{"formula": "orthorhombic strontium selenogallate (SrGa2Se4)", "sg": "Cccm, no. 66", "xc": "r2SCAN+rVV10", "elastic constant (C11) [GPa]": 98.7, "elastic constant (C12) [GPa]": 19.7, "elastic constant (C13) [GPa]": 18.5, "elastic constant (C22) [GPa]": 60.1, "elastic constant (C23) [GPa]": 17.5, "elastic constant (C33) [GPa]": 61.7}
{"formula": "L12 LaPd3", "sg": "Pm-3m, no. 221", "xc": "DFT (r2SCAN)", "elastic constant (C11) [GPa]": 176, "elastic constant (C12) [GPa]": 90.4, "elastic constant (C44) [GPa]": 49.9}